DFT results

formula  symmetry  method  result
LiSr3CeMgCd4As7  R3m  DFT-PBEsol  volume of the unit cell (hexagonal axes) 1258 Å³; number of atoms in the cell 51
Re2Se3Te  P-3m1  optB88-vdW  cell volume V 272.4 Å³; number of formula units Z 2
zinc-blende GaAs  F-43m  MACE-MPA-0 (machine-learned potential)  volume of the unit cell 189.0 Å³; number of atoms in the cell 8; volume per atom 23.63 Å³
MgCo2Be8Si  I-42d  DFT (r2SCAN)  unit-cell volume (48 atoms) 422.4 Å³
PdPt2Ni5  Cmmm  DFT-PBEsol  volume of the unit cell 195.1 Å³; number of formula units Z 2
Pd2Si  P-62m  DFT-PBEsol  cell volume 124.9 Å³; number of formula units Z 3
LaFeCoAsN  Cmc21  MACE-MPA-0 (machine-learned potential)  volume of the unit cell (Z = 4) 284.3 Å³
Ca3Cu2  P-3m1  PET-MAD-S 1.6 (machine-learned potential)  cell volume V (Z = 1) 132.9 Å³
GaB2P3  P3m1  DFT-PBE  unit cell volume (Z = 1) 87.03 Å³
Zn2SeTe  R3m  DFT-PBEsol  cell volume V (hexagonal axes) 301.8 Å³; number of formula units Z 3
AuCuSb  Pmm2  PET-OMat-S (machine-learned potential)  volume of the conventional unit cell (6 atoms) 114.3 Å³; volume per atom 19.05 Å³
AlB2-type MoB2  -  SevenNet-0 (machine-learned potential)  conventional cell volume 26.68 Å³; number of atoms in the cell 3